Calculations on monoclinic Ti8C4N3 in C2/m with r2SCAN meta-GGA yield an a* − b* of -3.6.